DFT results

Crystal	Symmetry	Theory	Volume [Å^3/atom]
CsBiMoSe5	P1, #1	r²SCAN	32.2